Calculated properties

formula	space group	system	method	result
perovskite CaNbO$_3$	-	calculated at 300 K	r²SCAN	cubic anharmonicity of the forces at classical thermal amplitudes as a percentage of the harmonic term 16; four-phonon scattering as a percentage of all scattering of heat-carrying phonons 8; percentage of κ$_{lat}$ carried by phonon coherences 9
AsP$_3$Sn$_2$Zn$_2$	C2	As-site vacancy	HSE06	(+1/0) donor level above the valence band 0.61 eV; (+1/0) donor level below the conduction band 0.78 eV; (0/-1) acceptor level above the valence band 0.88 eV; (0/-1) acceptor level below the conduction band 0.51 eV